Calculations on NiAl with 2 of 10 Ni atoms replaced by Fe and 2 of 10 Al atoms by Zn with r²SCAN (remark: it fails the test of stability) yield a ΔV/V on formation from the elements of -10.9 %, a heat of formation of -0.492 eV/atom and an energy above competing phases of 0.055 eV/atom.
With r²SCAN, we obtain for MgGaAl4 [Cmmm] a convex hull distance ΔE_hull of 68 meV/atom, an E_coh per atom of 3.14 eV/atom, a density of states at the Fermi energy of 0.35 per eV per atom, a bare electronic specific heat coefficient γ of 4.98 mJ/(mol K²) and a theoretical density of 3.31 g/cm³.
Calculations on the Zr-Pd-Cd compound ZrPd2Cd [Fm-3m, #225] (cell parameters taken from ZrPd2In) with PBEsol+DMFT yield a coefficient of the T-linear term in the electronic heat capacity of 6.504 mJ/(mol K²).
With r²SCAN, we obtain for Sr2CaBiO6 (strontium calcium bismuth oxide) [P21/c, #14] a convex hull distance ΔE_hull of 76 meV/atom, an E_coh per atom of 4.74 eV/atom, a density of states at the Fermi energy of 0.48 per eV per atom, a bare electronic specific heat coefficient γ of 11.2 mJ/(mol K²), a theoretical density of 5.71 g/cm³ and a spin-orbit-corrected formation energy per atom of -2.193 eV/atom.
With r²SCAN, we obtain for the Sr-Al compound Sr5Al4 [C2/m, #12] a convex hull distance ΔE_hull of 64 meV/atom, an E_coh per atom of 2.76 eV/atom, a density of states at the Fermi energy of 0.67 per eV per atom, a bare electronic specific heat coefficient γ of 14.31 mJ/(mol K²) and a theoretical density of 2.88 g/cm³.
Calculations on CsZnIn2As3 [P42/mmc] with r2SCAN+rVV10, harmonic yield a first phonon band gap edge ratio from r2SCAN (upper/lower, 1 when there is no gap) of 1, a ZPVE (r²SCAN) of 23.4 meV/atom and a r2SCAN vibrational entropy at 298 K of 299.6 J/(mol K).
Calculations on Ba2Pd3P3 (barium palladium phosphide) [Immm, #71] with r²SCAN yield a convex hull distance ΔE_hull of 35 meV/atom, an E_coh per atom of 4.26 eV/atom, a density of states at the Fermi energy of 0.32 per eV per atom, a bare electronic specific heat coefficient γ of 5.92 mJ/(mol K²) and a theoretical density of 6.86 g/cm³.
With r²SCAN, we obtain for the Mg-Rh-Au compound Mg3RhAu [Cmcm, #63] a convex hull distance ΔE_hull of 46 meV/atom, an E_coh per atom of 3.27 eV/atom, a density of states at the Fermi energy of 0.35 per eV per atom, a bare electronic specific heat coefficient γ of 4.20 mJ/(mol K²), a theoretical density of 7.31 g/cm³ and a spin-orbit-corrected formation energy per atom of -0.482 eV/atom.
Calculations on Ba2ScPd3As4 [P-4m2] with r²SCAN yield a convex hull distance ΔE_hull of 46 meV/atom, an E_coh per atom of 4.21 eV/atom, a density of states at the Fermi energy of 0.33 per eV per atom, a bare electronic specific heat coefficient γ of 7.8 mJ/(mol K²) and a theoretical density of 7.06 g/cm³.
Calculations on a-Ta-Ni-Si (12 at.% Ni and 12 at.% Si, balance Ta) with r²SCAN (remark: a learned potential made the glass) yield a DOS at E_F of 0.74 per eV per atom and a γ_band of 2.0 ×10⁻⁴ k_B/K per atom.
Calculations on Sr2MgNi16 [R3m] with r²SCAN yield a convex hull distance ΔE_hull of 41 meV/atom, an E_coh per atom of 4.20 eV/atom, a density of states at the Fermi energy of 0.98 per eV per atom, a bare electronic specific heat coefficient γ of 43.9 mJ/(mol K²) and a theoretical density of 7.61 g/cm³.
Calculations on a (100) thin film of Ta4WC5 (tantalum tungsten carbide) (film thickness ~14 Å, {211}-oriented with respect to the parent cubic axes, V in place of the outermost Ta) with PBEsol+DMFT yield a coefficient of the T-linear term in the electronic heat capacity of 17.91 mJ/(mol K²).